First-principles data

Na3AlSe3 [P21/c]
functional: r2SCAN+rVV10
C44: 11.3 GPa
C55: 13.9 GPa
C66: 8.4 GPa
C15: -1.0 GPa
C25: 5.3 GPa
C35: 0.0 GPa

Cd2OS [Cmc21, No. 36]
functional: r2SCAN with spin–orbit coupling
remark: The undoped crystal's own electrons and holes change the coefficient by 10 μV/K or more up to 10¹⁸ per cm³ at 600 K and up to 10¹⁹ at 900 K, and the second set's often at heavier doping and lower temperature too. Those values, of which some even have their sign reversed, hang on the gap, and on giving electrons and holes the same relaxation time. r2SCAN usually makes a gap too narrow. HSE06 gives these bands a gap of 1.06 eV
S_c (undoped, 300 K): -789 μV/K
S_c (undoped, 600 K): -409 μV/K
S_c (undoped, 900 K): -291 μV/K

Gd2W4O15 [P21/c]
functional: r²SCAN
Gd-projected mean phonon frequency: 135 1/cm
W-projected mean phonon frequency: 201 1/cm
O-projected mean phonon frequency: 453 1/cm

α-quartz silicon(IV) oxide [P3221, No. 154], C incorporated on the O sublattice neighboring Ga incorporated on the Si sublattice
functional: PBE0
remark: C_O–Ga_Si(-3) may not be converged; C_O–Ga_Si can rearrange into a lower defect
binding energy of the complex for C_O (q = -2) + Ga_Si (q = -1) → (C_O–Ga_Si) (q = -3) (energy released on pairing): -1.43 eV

CrMnW [Imma, No. 74]
functional: r²SCAN
C11: 428 GPa
C12: 138 GPa
C13: 178 GPa
C22: 399 GPa
C23: 149 GPa
C33: 347 GPa

InKSe [Cmcm, No. 63]
functional: r²SCAN
calculated minimum direct band gap: 0.257 eV

Al2Co5Ir [Amm2, No. 38], Pt incorporated on the Ir sublattice, 1/4 substitution
functional: r²SCAN
remark: doubtful: the cells may differ in a second way, such as a distortion that only some of them made, so their differences needn't come from the stated change
near-Fermi-level density of states (DOS, window half-width ≈ 0.4 eV): 0.821 states/eV per atom
degree of spin polarisation around E_F: -65.23 %
total spin moment m_s of the cell: 33.49 μB
largest atomic spin magnetic moment: 1.904 μB

amorphous B0.5Sc0.5O1.29N0.14/4H-SiC
functional: r2SCAN with hybrid band edges
remark: a learned potential made the glass
VBM of 4H-SiC relative to B0.5Sc0.5O1.29N0.14: 1.996 eV